Calculated properties

- Y2InGaO6 (P-6m2), at 16 GPa: GW (G0W0@PBE) calculated minimum direct band gap 4.779 eV
- Sc2GaN3 (I4/mmm), -1.2% uniaxial strain along [001]: DFT (PBEsol) (remark: without LO-TO splitting) ω_max(Γ) 673 1/cm
- Pr₂AlRhO₆ (No. 148): DFT (r2SCAN) atomic volume 11.5 Å³/atom
- NaCl-type LaO: anisotropic Eliashberg theory in r2SCAN r2SCAN superconducting critical temperature from the anisotropic Eliashberg equations 12.6 K
- hawleyite (CdS): revTPSS electron effective mass m* 0.13 m_e [measured: CdS (P63mc): electron mass 0.2 m_e (0 K)]
- InGa₂Al₃N₆ (No. 156), cadmium at the gallium position (Cd_Ga) (site 2 of 2), 1 of 6 replaced: DFT (LDA) calculated widest DOS gap near the Fermi level EF 1.324 eV, calculated E_gap (HOMO-LUMO) 0.000 eV
- RbGeF₃ (No. 160): DFT (r2SCAN) atomic volume 19.8 Å³/atom
- SrMnO2 (Cmcm): r2SCAN+rVV10 E_form -2.46 eV/atom